First-principles data

| formula | space group | system | method | mean phonon Γ/ω at 300 K (r2SCAN BTE, atomic mass of one species altered) [%] | share of κ_lat due to interband phonon tunnelling at 300 K (r2SCAN, Boltzmann equation, mass substitution on one element) [%] | 4-phonon to total scattering rate ratio τ_4ph⁻¹/τ_tot⁻¹ for heat-carrying modes with one element's mass rescaled (phonon BTE, r2SCAN, 300 K) [%] | phonon MFP at 50% κL accumulation at 300 K from the r2SCAN BTE with the atomic mass of one element modified [nm] |
|---|---|---|---|---|---|---|---|
| tetragonal MgMnTe2 | P-4m2, no. 115 | temperature: 300, mass of: Mg, mass: 112.4 | Boltzmann equation in r2SCAN, with Mg's mass set to 112.4 | 1.19 | 0.47 | 20.3 | 197.5 |
| monoclinic HfMoSb4 | Cm, no. 8 | temperature: 300, mass of: Hf, mass: 96.0 | Boltzmann equation in r2SCAN, with Hf's mass set to 96 | 0.66 | 0.74 | 2.5 | 51.1 |